Calculated properties

- rhombohedral LiMoO$_{2}$ (R-3m, no. 166): r2SCAN+U energy of a vacancy of O in a face 4.98 eV